Simulation summary

r2SCAN meta-GGA gives ScNiZn11 [C2/m, monoclinic] an elastic constant (C46) of -0.4 GPa.
r²SCAN+rVV10 gives BaAg2SiSe2S2 [C2, monoclinic] an elastic constant (C11) of 75.7 GPa, an elastic constant (C12) of 37.0 GPa, an elastic constant (C13) of 40.6 GPa, an elastic constant (C22) of 58.4 GPa, an elastic constant (C23) of 41.9 GPa and an elastic constant (C33) of 78.9 GPa.